Calculated properties

- BaMg₅Bi₄ intermetallic (P-3m1, no. 164): r²SCAN density ρ 5.85 g cm⁻³, ΔE vs. competing phases 11 meV per atom, cohesive energy (E_coh) 2.52 eV per atom
- Fe3(PO4)(OH)6·6H2O (P1): r²SCAN+U+rVV10 density ρ 2.56 g cm⁻³, ΔE vs. competing phases 42 meV per atom